Simulation summary

Crystal, Symmetry, Theory, Remark, Result
CTaTi₂Zn, P4/mmm, r²SCAN, -, unit cell volume (Z = 1) 72.90 Å³; volume per atom 14.58 Å³
Ag₃AsO₄ (silver arsenate), R3c, GGA-PBEsol, -, "unit cell volume (hexagonal axes, 48 atoms) 681.9 Å³"
O₄ScY, P2₁/m, HSE, -, cell volume V (12 atoms) 140.3 Å³
Ba₂CN₂O, R3̄m, HSE, -, cell volume V (hexagonal axes) 365.9 Å³; number of formula units Z 3; volume per atom 20.33 Å³
Au₂BiCa₂Sb, P4̄m2, PET-MAD-S 1.6 (machine-learned potential), -, unit cell volume (Z = 1) 160.6 Å³
wurtzite-stannite CdCu₂S₄Si, -, r²SCAN, -, cell volume V (16 atoms) 305.8 Å³
BaCaO₅Pd₂, P2₁, r²SCAN, -, unit cell volume (72 atoms) 1030 Å³; volume per atom 14.30 Å³
SbAsS3, Pnma, HSE06+D3, -, volume of the unit cell (Z = 4) 431.4 Å³
N₈P₄PbSn, Pc, r²SCAN+rVV10, -, volume of the unit cell 361.8 Å³; number of atoms in the cell 28
Te, C2/m, r²SCAN+D3(BJ), doubtful: it relaxed to a cell whose proportions differ from the given one's by over 8%, conventional cell volume 191.6 Å³; number of atoms in the cell 6
AgCu₂, P6₃/mmc, EAM (force field), -, unit cell volume (6 atoms) 84.45 Å³; volume per atom 14.07 Å³
O3-sodium cobalt oxide, -, r²SCAN, -, unit cell volume (hexagonal axes) 111.3 Å³; number of atoms in the cell 12
MgSiSr, Pnma, GGA-PBEsol, -, unit cell volume 296.1 Å³; number of formula units Z 4; volume per atom 24.68 Å³
Al₃Pt₂, P3̄m1, PET-OMAD-S (machine-learned potential), -, unit cell volume 79.30 Å³; number of atoms in the cell 5
NaO₃ (sodium ozonide), P2₁, GGA-PBEsol, -, unit-cell volume (8 atoms) 107.4 Å³; volume per atom 13.42 Å³
MnNi₄Pd₂Pt, P4/mmm, MACE-MPA-0 (machine-learned potential), -, volume of the conventional unit cell 104.6 Å³; number of atoms in the cell 8; volume per atom 13.07 Å³